Crystal & Symmetry & Theory & Remark & Result \\
\hline
Ba2CaUO6 & C2/m & DFT-r2SCAN & - & cell volume (20 atoms) 327.4 Å³ \\
rhombohedral Ta$_{4}$K$_{2}$O$_{11}$ & R$\bar{3}$c, #167 & DFT-r2SCAN & - & cell volume (hexagonal axes, 102 atoms) 1264 Å³ \\
trigonal Rb$_{2}$CsAt$_{3}$ & P$\bar{3}$m1, #164 & AM05 & - & cell volume (6 atoms) 350.3 Å³; volume per atom 58.38 Å³ \\
rhombohedral Al$_{6}$Cu$_{2}$NbTi$_{3}$ & R3m, #160 & r2SCAN+D3(BJ)-ATM & - & cell volume (hexagonal axes) 535.6 Å³; number of formula units Z 3; volume per atom 14.88 Å³ \\
CrTe2 & Pa-3 & DFT-PBEsol & - & cell volume 274.0 Å³; number of formula units Z 4; volume per atom 22.83 Å³ \\
cubic Au$_{7}$V & Fm$\bar{3}$m, #225 & DFT (LDA) & - & cell volume 522.2 Å³; number of atoms in the cell 32 \\
Ti7Ni3 & P63mc & DFT-r2SCAN & - & cell volume (Z = 2) 310.8 Å³ \\
orthorhombic W$_{7}$Cr$_{2}$V$_{3}$ & Immm, #71 & DFT-r2SCAN & - & cell volume 346.4 Å³; number of formula units Z 2; volume per atom 14.43 Å³ \\
tetragonal BiYO$_{2}$I$_{2}$ & P4mm, #99 & MACE-MPA-0+D3(BJ) (machine-learned potential) & - & cell volume (6 atoms) 143.9 Å³; volume per atom 23.99 Å³ \\
orthorhombic barium monosilicide & Cmcm, #63 & DFT-PBEsol & - & cell volume (Z = 4) 241.0 Å³; volume per atom 30.13 Å³ \\
PoTe3Cl4 & Cm & DFT (LDA) & doubtful: it relaxed to a cell whose proportions differ from the given one's by over 8% & cell volume 438.4 Å³; number of formula units Z 2 \\
orthorhombic strontium dichloride & Pnnm, #58 & DFT-PBEsol & - & cell volume 195.1 Å³; number of atoms in the cell 6 \\
WC-type molybdenum monophosphide & - & DFT (LDA) & - & cell volume 27.82 Å³; number of formula units Z 1 \\
rhombohedral IrTe$_{6}$Br$_{3}$ & R$\bar{3}$c, #167 & r2SCAN+D4 & - & cell volume (hexagonal axes, Z = 6) 2092 Å³ \\
tetragonal Ni$_{3}$Pd$_{3}$FeMn & P4mm, #99 & MACE-MPA-0 (machine-learned potential) & - & cell volume 106.1 Å³; number of formula units Z 1 \\
hexagonal titanium(IV) oxide & P6$_{2}$22, #180 & PET-OMat-S (machine-learned potential) & - & cell volume (9 atoms) 182.1 Å³; volume per atom 20.23 Å³ \\
1T'-TaTe2 & C2/m & PBE+D3(BJ) & - & cell volume (Z = 6) 453.9 Å³ \\
NaN3 & I4/mcm & DFT-r2SCAN & - & cell volume 406.1 Å³; number of atoms in the cell 32 \\
monoclinic Sn$_{2}$InCu$_{6}$Rh$_{3}$ & C2/m, #12 & PET-OMat-S (machine-learned potential) & - & cell volume (Z = 2) 351.1 Å³ \\
T-lanthanum copper oxide & I4/mmm, #139 & TPSS & - & cell volume 189.2 Å³; number of formula units Z 2 \\
cubic Ge$_{2}$AlTaO$_{6}$ & Fm$\bar{3}$m, #225 & MACE-MPA-0 (machine-learned potential) & - & cell volume 464.4 Å³; number of atoms in the cell 40 \\
trigonal GeSiCSn & P3m1, #156 & DFT-PBEsol & - & cell volume 73.61 Å³; number of atoms in the cell 4 \\
tetragonal PtRhV$_{2}$ & P4/mmm, #123 & MACE-MPA-0 (machine-learned potential) & - & cell volume 55.91 Å³; number of atoms in the cell 4 \\
scheelite-type YAsO4 & I41/a & DFT-PBEsol & - & cell volume 278.0 Å³; number of formula units Z 4 \\
orthorhombic dicadmium stannate & - & DFT (LDA) & - & cell volume (Z = 2) 173.3 Å³ \\
hexagonal FeNbB & P$\bar{6}$2m, #189 & r2SCAN+rVV10 & - & cell volume 99.45 Å³; number of atoms in the cell 9; volume per atom 11.05 Å³ \\
rhombohedral H$_{4}$SnNBr$_{3}$ & R3, #146 & DFT-HSE06 & - & cell volume (hexagonal axes, Z = 3) 638.9 Å³; volume per atom 23.66 Å³ \\
monoclinic VNbO$_{5}$ & Cm, #8 & DFT-PBE & - & cell volume 189.8 Å³; number of formula units Z 2 \\
monoclinic Cu$_{3}$La$_{2}$Ba$_{10}$O$_{6}$N$_{6}$ & C2/m, #12 & DFT-r2SCAN & - & cell volume 1114 Å³; number of atoms in the cell 54; volume per atom 20.63 Å³ \\
hexagonal manganese monotelluride & P6$_{3}$/mmc, #194 & MACE-MPA-0 (machine-learned potential) & - & cell volume (4 atoms) 95.69 Å³ \\
tetragonal TiPt$_{4}$CoRu$_{2}$ & P4/mmm, #123 & HISS & not the ground state; doubtful & cell volume (Z = 1) 115.8 Å³; volume per atom 14.47 Å³ \\
Sn3Te2Se & P-3m1 & DFT-PBEsol & - & cell volume 176.0 Å³; number of atoms in the cell 6 \\